Calculations on GaV₁₂Si₃ [Pmmm] with r²SCAN yield a mean Bader basin volume (V) of 11.5 Å³, a mean Bader basin volume (Ga) of 17.0 Å³ and a mean Bader basin volume (Si) of 17.6 Å³. With r2SCAN+rVV10, we obtain for CuLiK₂Cl₆ [P2₁/c] a mean Bader basin volume (K) of 20.8 Å³, a mean Bader basin volume (Li) of 3.7 Å³, a mean Bader basin volume (Cu) of 10.0 Å³ and a mean Bader basin volume (Cl) of 29.8 Å³. With r2SCAN+U, we obtain for Np₂RaF₁₁ [Ibam] a mean Bader basin volume (Ra) of 28.8 Å³, a mean Bader basin volume (Np) of 15.4 Å³ and a mean Bader basin volume (F) of 16.6 Å³. With r²SCAN, we obtain for Li4RhH6 [R-3c] a mean Bader basin volume (Li) of 3.7 Å³, a mean Bader basin volume (Rh) of 18.5 Å³ and a mean Bader basin volume (H) of 10.2 Å³. Calculations on Al₁₆Ru₇Zr₆ [Fm-3m] with r²SCAN yield a mean Bader basin volume (Zr) of 16.5 Å³, a mean Bader basin volume (Ru) of 32.6 Å³ and a mean Bader basin volume (Al) of 8.6 Å³. With r²SCAN, we obtain for CuPt₂Hf [I4/mmm] a mean Bader basin volume (Hf) of 11.7 Å³, a mean Bader basin volume (Pt) of 19.1 Å³ and a mean Bader basin volume (Cu) of 11.8 Å³. With r2SCAN+rVV10, we obtain for BiCdSb [C2] a mean Bader basin volume (Cd) of 25.2 Å³, a mean Bader basin volume (Bi) of 34.1 Å³ and a mean Bader basin volume (Sb) of 32.9 Å³. With r2SCAN+U+rVV10, we obtain for FeRb₂Br₄ [P-1] a mean Bader basin volume (Rb) of 28.9 Å³, a mean Bader basin volume (Fe) of 14.2 Å³ and a mean Bader basin volume (Br) of 42.2 Å³. Calculations on In₂MgF₈ [C2/m] with r²SCAN yield a mean Bader basin volume (Mg) of 4.5 Å³, a mean Bader basin volume (In) of 10.8 Å³ and a mean Bader basin volume (F) of 13.7 Å³. Calculations on C₂H₇FeO₈P [P2₁/c] with r2SCAN+U+rVV10 yield a mean Bader basin volume (Fe) of 9.7 Å³, a mean Bader basin volume (H) of 2.1 Å³, a mean Bader basin volume (C) of 6.2 Å³, a mean Bader basin volume (P) of 3.5 Å³ and a mean Bader basin volume (O) of 14.9 Å³. Calculations on PdPt2Ag [R-3m] with r²SCAN yield a mean Bader basin volume (Pd) of 14.3 Å³, a mean Bader basin volume (Pt) of 16.7 Å³ and a mean Bader basin volume (Ag) of 14.6 Å³. With r²SCAN, we obtain for Co₂Fe₆Mn [C2/m] a mean Bader basin volume (Mn) of 11.3 Å³, a mean Bader basin volume (Fe) of 11.7 Å³ and a mean Bader basin volume (Co) of 12.2 Å³.